PBEsol predicts that Li₂ScAg₂ [C2/m] has a cell volume (Z = 2) of 167.0 Å³.
PET-OMat-S (machine-learned potential) gives MgAl₂S₂Se₂ [C2] a cell volume of 340.5 Å³ and a number of formula units Z of 2.
SevenNet-0+D3(BJ) (machine-learned potential) gives Ba₃Sr₂Nb₄O₁₅ [P3m1] a cell volume of 342.7 Å³ and a number of atoms in the cell of 24.
AM05 gives RbAgO₂ [Cmcm] a cell volume (Z = 4) of 348.7 Å³.
GFN1-xTB (tight binding) predicts that NiSi2 [Fm-3m] has a cell volume of 179.7 Å³ and a number of formula units Z of 4.
MACE-MPA-0 (machine-learned potential) predicts that Be₃HgO₄ [Amm2] has a cell volume (16 atoms) of 162.6 Å³ and a volume per atom of 10.17 Å³.
r2SCAN gives Ba₂AgAu₇ [P4̄m2] a cell volume of 243.2 Å³ and a number of formula units Z of 1.
vdW-DF-cx gives vulcanite (CuTe) a cell volume of 87.72 Å³ and a number of atoms in the cell of 4.
r2SCAN+rVV10 predicts that C₁₂H₁₂BrP [C2/m] has a cell volume of 1130 Å³ and a number of atoms in the cell of 104.
PBE0 predicts that NiAl₇W₁₂O₄₈ [P1] has a cell volume of 1064 Å³ and a number of formula units Z of 1.
r2SCAN predicts that ZrSe [P6₃/mmc] has a cell volume (Z = 2) of 81.48 Å³.
PBE predicts that CoCu₂Ni [Cmmm] has a cell volume of 91.54 Å³ and a number of atoms in the cell of 8.
r2SCAN+U gives BaCoSiO₄ [P6₃] a cell volume of 211.3 Å³, a number of formula units Z of 2 and a volume per atom of 15.09 Å³.
r2SCAN gives Co₄NiPt₄Cu [Cm] a cell volume of 258.8 Å³ and a number of atoms in the cell of 20.
r2SCAN+rVV10 predicts that PbAs2O6 [P-31m] has a cell volume (Z = 1) of 113.2 Å³.
PET-OMAD-S+D3(BJ) (machine-learned potential) predicts that BeZn₃Te₄ [P4̄3m] has a cell volume (8 atoms) of 203.8 Å³.